Computed values

According to r2SCAN+rVV10, the neutral point defect Vac_O in Pb15TiO17 (Pmm2) (Wyckoff site 2g, x = 0, y = 0.19, z = 0.78, oxygen-rich environment) has an unrelaxed formation energy E_f of 3.84 eV and a Δμ_tot of 0.0 Bohr magnetons.
According to r2SCAN, the neutral point defect Vac_Sc in Sc3MnAl3Si2 (P-62m) (Sc-rich limit) has an unrelaxed formation energy E_f of 3.39 eV and a Δμ_tot of 0.5 Bohr magnetons.
At the r2SCAN+rVV10 level, the neutral point defect Vac_Se in skippenite (Bi2TeSe2) (R-3m) (Se-rich limit) shows an unrelaxed formation energy E_f of 1.99 eV and a Δμ_tot of 0.0 Bohr magnetons.
According to r2SCAN, the neutral point defect Vac_S in B3 BeS (S-rich limit) has an unrelaxed formation energy E_f of 5.51 eV and a Δμ_tot of 0.0 Bohr magnetons.
At the r2SCAN level, the neutral point defect Vac_Sr in Sr(NO3)2 (Pa-3) (Sr-rich limit) shows an unrelaxed formation energy E_f of 12.20 eV and a Δμ_tot of 2 Bohr magnetons.
At the r2SCAN level, the neutral point defect Vac_As in pyrite-type PtAs2 (As-rich limit) shows an unrelaxed formation energy E_f of 3.80 eV.
According to r2SCAN, the neutral point defect Vac_Y in YRuSi (Pnma) (Y-rich limit) has an unrelaxed formation energy E_f of 3.82 eV and a Δμ_tot of 0.0 Bohr magnetons.
At the r2SCAN level, the neutral point defect Vac_C in Ti2AlC (R-3m) (C-rich limit) shows an unrelaxed formation energy E_f of 3.36 eV and a Δμ_tot of 0.0 Bohr magnetons.
According to r2SCAN+rVV10, the neutral point defect Vac_Cr in Ba5CrN5 (C2/m) (Cr-rich limit) has an unrelaxed formation energy E_f of 12.47 eV.
According to r2SCAN, a neutral Sn vacancy in Cu2ZnSnS4 (I-42m) (Sn-rich) has an unrelaxed formation energy E_f of 4.11 eV.